Calculated properties

Within r²SCAN, Sc3SbO7 (C222_1) (remark: has imaginary modes) is found to have a most imaginary phonon frequency of -104 cm⁻¹ and an upper limit of the phonon spectrum of 880 cm⁻¹.
lead nickel tungstate (Fm-3m) was studied in r2SCAN+U (remark: has imaginary modes), where its most imaginary phonon frequency equals -130 cm⁻¹ and its upper limit of the phonon spectrum equals 849 cm⁻¹.
Within r²SCAN, δ-magnesium tetrahydridoborate (remark: has imaginary modes) is found to have a most imaginary phonon frequency of -232 cm⁻¹ and an upper limit of the phonon spectrum of 2552 cm⁻¹.
BiAlSe2 (R-3m) was studied in r2SCAN+rVV10 (remark: has imaginary modes), where its most imaginary phonon frequency equals -49 cm⁻¹ and its upper limit of the phonon spectrum equals 377 cm⁻¹.
hexagonal dicobalt germanide was studied in r²SCAN (remark: has imaginary modes), where its most imaginary phonon frequency equals -71 cm⁻¹ and its upper limit of the phonon spectrum equals 319 cm⁻¹.
NaMn(SeO4)2 (C2/m) was studied in r²SCAN (remark: has imaginary modes), where its most imaginary phonon frequency equals -87 cm⁻¹, its upper limit of the phonon spectrum equals 988 cm⁻¹ and its highest LO phonon frequency at Γ equals 988 cm⁻¹.
Within r²SCAN, Ag2ZnF5 (Cc) (remark: has imaginary modes) is found to have a most imaginary phonon frequency of -38 cm⁻¹, an upper limit of the phonon spectrum of 518 cm⁻¹ and a highest LO phonon frequency at Γ of 518 cm⁻¹.
Ba2CrF6 (Cmce) was studied in r2SCAN+U (remark: has imaginary modes), where its most imaginary phonon frequency equals -47 cm⁻¹, its upper limit of the phonon spectrum equals 560 cm⁻¹ and its highest LO phonon frequency at Γ equals 559 cm⁻¹.